Simulation summary

TaWCN [Pmn2₁] | MACE-MPA-0 (machine-learned potential) (remark: doubtful: it relaxed to a cell whose proportions differ from the given one's by over 8%) | cell volume V (Z = 2) 84.04 Å³
Ba₂CaN₂ [I4/mmm] | DFT-PBEsol | cell volume 249.9 Å³ | number of formula units Z 2 | volume per atom 24.99 Å³
Zr10CoSb5 [I422] | DFT (r2SCAN) | cell volume V 691.2 Å³ | number of formula units Z 2
tetragonal K₂ReCl₆ [P4/mnc] | r2SCAN+rVV10 | cell volume V 461.2 Å³ | number of atoms in the cell 18
antiperovskite Cr₃PtN | hybrid DFT (HSE06) (remark: not the ground state; doubtful) | unit cell volume (5 atoms) 54.53 Å³
NiRuGa₂ [Fm3̄m] | DFT (r2SCAN) | unit cell volume 204.3 Å³ | number of atoms in the cell 16
TlBi₂GaO₆ [Pcc2] | DFT (r2SCAN) | cell volume (Z = 2) 305.2 Å³
Na2O [Fm-3m] | DFT (r2SCAN) | conventional cell volume (12 atoms) 165.1 Å³ | volume per atom 13.76 Å³
alpha-MnS | PET-OMat-S (machine-learned potential) | cell volume V 123.0 Å³ | number of formula units Z 4
rutile TiO₂ | DFT-PBE | unit cell volume (6 atoms) 64.00 Å³ | volume per atom 10.67 Å³
WMoN₂ [P3̄m1] | DFT-PBEsol | cell volume V 39.55 Å³ | number of formula units Z 1
InGa₃N₄ [R3m] | GFN1-xTB (tight binding) | volume of the conventional unit cell (hexagonal axes, 24 atoms) 333.0 Å³ | volume per atom 13.88 Å³